Calculated properties

MgGe₄O₉ (space group C2) | HISS | unit cell volume (Z = 2) 317.8 Å³
C10H21ClN2O (space group P21) | r²SCAN+rVV10 | unit cell volume 574.7 Å³ | number of atoms in the cell 70 | volume per atom 8.210 Å³